First-principles data

Compound  Symmetry  System  Functional  Remark  Result  experiment
yttrium monoxide  R-3m, #166  -  r2SCAN  -  mean onsite force constant of the yttrium atoms 163 N/m; mean onsite force constant of the oxygen atoms 142 N/m  -
zeta-niobium pentoxide  -  -  HSE06  -  calculated E$_{gap}$ 4.07 eV  Nb2O5 (phase not stated): band gap = 3.4 eV (approximate)
Ni$_2$CoV$_2$Si$_4$  P3m1, #156  -  r2SCAN  -  density of states within about 0.2 eV of the Fermi energy 0.395 states/eV per atom; spin polarisation in the vicinity of the Fermi level 54.79 %; maximum atom-resolved spin moment 0.739 μB  -
molybdenum trifluoride  R-3c, #167  -  HSE06  -  calculated E$_{gap}$ 4.03 eV  -
Pd$_2$Ta  Immm, #71  -  G0W0 from r²SCAN  -  G0W0 electron lifetime at 2 eV 7.8 fs; single-shot GW inelastic MFP of excited electrons at 2 eV 2.6 nm; single-shot GW inelastic MFP of excited electrons at 5 eV 1.4 nm; G0W0 hole lifetime at 2 eV 9.6 fs; inelastic mean free path (IMFP) of 2 eV holes from G₀W₀ 2.4 nm  -
TaN  P-62m  -  PET-OMat-S (machine-learned potential)  -  frequency of the lowest Γ-point optical mode (negative values denote imaginary frequencies) 153.8 cm^-1  -
MnGaLi$_2$Se$_4$  P2/m, #10  FM state  PBEsol  -  magnetic moment per atom 0.45 μ_B/atom  -
CuSi$_2$P$_3$  Imm2, #44  -  r2SCAN  -  volume 17.9 Å^3/atom  -
Ca3Cu2In9  Immm  -  r2SCAN  -  absorption cross section per unit volume of a small sphere in water from 400 to 700 nm 12 μm²/μm³; absorption cross section per unit volume of a small sphere in water from 700 to 1350 nm 4.1 μm²/μm³  -
TmTlSe$_2$  R-3m, #166  temperature: 300 K  r²SCAN+rVV10  -  50% thermal conductivity accumulation frequency at 100 nm grain size 55 cm^-1; 90% thermal conductivity accumulation frequency at 100 nm grain size 149 cm^-1  -
SnCs$_2$As$_2$  Ibam, #72  -  r²SCAN + spin-orbit coupling  The undoped crystal's own electrons and holes change the coefficient by 10 μV/K or more up to 10¹⁸ per cm³ at 900 K, and the second set's often at heavier doping and lower temperature too. Those values hang on the gap, and on giving electrons and holes the same relaxation time. r2SCAN usually makes a gap too narrow. HSE06 gives these bands a gap of 1.68 eV  intrinsic a-axis conductivity normalised by the relaxation time τ at 900 K 0.0011 ×10¹⁸ per Ω m s; σ$_b$/τ (undoped, 900 K) 0.0012 ×10¹⁸ per Ω m s; c-axis electrical conductivity per relaxation time σ/τ of the undoped material at 900 K 0.0064 ×10¹⁸ per Ω m s  -
CuCd2GaTe4  I-42m  (110) surface, ending in CuGaTe2 over Cd2Te2 and, on the other side, ending in Cd2Te2 over CuGaTe2  r²SCAN+rVV10  -  mean E$_{surf}$ 0.42 J/m^2; average tensile surface stress (τ$_{11}$ + τ$_{22}$)/2 0.4 N/m  -
Y2Hf2Sn2N  I4/mmm  -  r2SCAN  -  incompressibility 104 GPa  -
IrNiTa  Cmcm, #63  -  r2SCAN  -  perceptual lightness L* 77; CIE a* 2; CIELAB b* -1; C* (CIELAB color) 2  -
Ba4Ag2O  P21/m  -  r2SCAN  -  calculated density 4.66 g/cc; energy relative to the most stable decomposition products 44 meV atom⁻¹; cohesive energy (E$_{coh}$) 3.29 eV/atom; D(E$_F$) 0.50 per eV per atom  -
Sc2Hf2N3  C2/m  (110) surface, 9.1 Å film  LDA  -  density of states within about 0.2 eV of the Fermi energy 0.608 states/eV per atom  -